DFT results

Ca2Rh2Zn (Immm) by DFT-r2SCAN -> resistivity times mean free path along worst axis 28.1 ×10⁻¹⁶ Ω m²
W₅V₃ (P4/mmm, #123) by MACE-MPA-0 (machine-learned potential) -> bulk modulus 308 GPa
C₁₃H₁₃ClN₂O₃ (P2₁, #4) by r2SCAN+rVV10 -> distance to the next valence band 0.05 eV
Ba4AgF10 (R-3m) by DFT-r2SCAN (remark: has imaginary modes; without LO-TO splitting) -> top optical phonon 440 cm-1
melt-quenched amorphous Al₂O₃-Na₂O-SiO₂ (33.6 mol% Al₂O₃ and 22.7 mol% Na₂O, balance SiO₂) by r2SCAN+rVV10 (remark: a learned potential made the glass; this method failed its lab check; its conductivities tend to be low) -> Allen-Feldman thermal conductivity (100 K) 0.457 W/(m K), Allen-Feldman thermal conductivity (150 K) 0.638 W/(m K), Allen-Feldman thermal conductivity (200 K) 0.761 W/(m K), Allen-Feldman thermal conductivity (250 K) 0.849 W/(m K), Allen-Feldman thermal conductivity (400 K) 0.996 W/(m K), Allen-Feldman thermal conductivity (500 K) 1.05 W/(m K)
baddeleyite-type hafnium dioxide, pair made of Ca substituting for Hf and F substituting for O by DFT-r2SCAN -> binding energy (positive if they attract) (Ca_Hf(-2) + F_O(+1) → Ca_Hf–F_O(-1)) 0.99 eV
BiLu₂AsO₈ (C2, #5) by DFT-PBEsol (remark: without LO-TO splitting) -> top optical phonon 750 cm-1
Rb2CaPbSb2 (Ibam) by r2SCAN+rVV10 -> field gradient Vzz (Rb) -0.95 ×10²¹ V/m², field gradient's asymmetry (Rb) 0.86, quadrupole coupling size (Rb) 3.06 MHz, highest NQR line (Rb) 1.71 MHz, field gradient Vzz (Ca) -1.13 ×10²¹ V/m², field gradient's asymmetry (Ca) 0.53
Sr3Ag2Zn2P4 (P-3m1) by DFT-PBEsol -> energy of formation -0.7 eV/atom
GaMn₃ (P6₃/mmc, #194) by r2SCAN+rVV10 (remark: doubtful) -> volume 14 Å³/atom
Ga₂Zr₄CN (P3̄m1, #164) by DFT-r2SCAN -> field gradient Vzz (Ga) -16.7 ×10²¹ V/m², field gradient's asymmetry (Ga) 0.00, quadrupole coupling size (Ga) 68.9 MHz, highest NQR line (Ga) 34.5 MHz, field gradient Vzz (C) 0.22 ×10²¹ V/m², field gradient's asymmetry (C) 0.00
Ta₃C₂Si (P6₃/mmc, #194) by vdW-DF2 -> energy of formation -0.4 eV/atom
CdAgNaGeSe₄ (I4̄, #82) by DFT-PBEsol -> lowest optical phonon at the zone centre (negative if imaginary) 19.72 cm⁻¹
CrTiF6 (C2/m) by r2SCAN+U shifted to the HSE06 gap -> computed onset above band gap 0.20 eV, onset of direct absorption at 10 per μm 2.98 eV, direct absorption at 589 nm 0.00 per μm, efficiency of an ideal solar cell 0.5 μm thick by direct absorption 8.4 %
SnTiTe₄ (I4̄, #82) by PET-OMAD-S (machine-learned potential) -> lowest optical phonon at the zone centre (negative if imaginary) 33.43 cm⁻¹
Ti₁₂Zr₅PdPb₁₈O₅₄ (Pm, #6) by DFT-r2SCAN -> energy of formation -2.5 eV/atom